Simulation summary

We ran DFT (r2SCAN) on Sc2Zr3 [R-3m] and found that its imaginary part of the interband dielectric function at 3 eV is 14 and its imaginary part of the interband dielectric function at 5 eV is 5.6.